Compound	Symmetry	Theory	Result
Na4Mn2P2O	I4mm	r2SCAN	cell volume V 316.3 Å³; number of atoms in the cell 18
rhombohedral NbCo3	R-3m	PBEsol	cell volume V (hexagonal axes) 415.3 Å³; number of formula units Z 9
rhombohedral Li3Co4O8	R-3m	r2SCAN+U	cell volume V (hexagonal axes, Z = 3) 384.8 Å³
rhombohedral NaScS2	R-3m	r2SCAN+rVV10	cell volume V (hexagonal axes) 236.9 Å³; number of atoms in the cell 12
Hf2Ta2C2AsP	P-6m2	PBEsol	cell volume V (Z = 1) 113.5 Å³
tetragonal LiHg2AlSe4	I-4	optB88-vdW	cell volume V 428.1 Å³; number of atoms in the cell 16; volume per atom 26.76 Å³
tetragonal Sr2BiTaO6	P4/mmm	MACE-MPA-0 (machine-learned potential)	cell volume V 156.4 Å³; number of atoms in the cell 10
monoclinic KGeH3	P2_1/m	PET-OMat-S+D3(BJ) (machine-learned potential)	cell volume V (Z = 2) 160.9 Å³
trigonal CaScCu2Si2	P-3m1	r2SCAN+SOC	cell volume V (6 atoms) 105.4 Å³
triclinic TeSe2	P1	PBE	cell volume V 90.29 Å³; number of atoms in the cell 3
tetragonal Tl2BrI	P4/mmm	PBE	cell volume V 145.1 Å³; number of formula units Z 1
cubic YPdCd	F-43m	PBE	cell volume V (Z = 4) 297.5 Å³
Rb3CrF6	I4/mmm	PBEsol	cell volume V 382.6 Å³; number of atoms in the cell 20; volume per atom 19.13 Å³
Nb2WCN2	P3m1	PET-OMAD-S (machine-learned potential)	cell volume V (6 atoms) 63.53 Å³
zeta-Fe2N-type W2C	-	PBE	cell volume V 151.9 Å³; number of formula units Z 4
PrOF	R-3m	r2SCAN	cell volume V (hexagonal axes) 277.7 Å³; number of formula units Z 6
face-centered cubic Zr	-	PET-OMAD-S (machine-learned potential)	cell volume V (4 atoms) 88.85 Å³; volume per atom 22.21 Å³
monoclinic Cs2TaCl4F2	C2/m	r2SCAN+rVV10	cell volume V 510.1 Å³; number of atoms in the cell 18
Cr2O3	R-3c	PBEsol+U	cell volume V (hexagonal axes) 293.7 Å³; number of formula units Z 6
WCr2B3	Amm2	PBEsol	cell volume V 214.3 Å³; number of atoms in the cell 24
orthorhombic LiGaSe2	Pccm	rev-vdW-DF2	cell volume V (Z = 2) 188.1 Å³; volume per atom 23.51 Å³
monoclinic La2CuPd5Al	Cm	PBEsol	cell volume V (18 atoms) 328.3 Å³
tetragonal Sr2HfSnO6	P4/mmm	PBE	cell volume V (10 atoms) 140.4 Å³
orthorhombic K2Nd(NO3)5·2H2O	Fdd2	r2SCAN	cell volume V 2914 Å³; number of atoms in the cell 232